DFT results

formula & symmetry & functional & remark & result \\
\hline
tetragonal Sr2NiTeO6 & I4/m & SevenNet-0 (machine-learned potential) & not the ground state & cell volume (Z = 2) 256.6 Å³; volume per atom 12.83 Å³ \\
orthorhombic Sc5Au2Si2 & Cmce & r2SCAN & - & volume of the unit cell (36 atoms) 713.9 Å³ \\
monoclinic GaAl2N2P & P21 & LDA & - & unit cell volume 156.3 Å³; number of formula units Z 2 \\
Bi2GaInS6 & P-6m2 & PBEsol & - & unit-cell volume 243.3 Å³; number of formula units Z 1; volume per atom 24.33 Å³ \\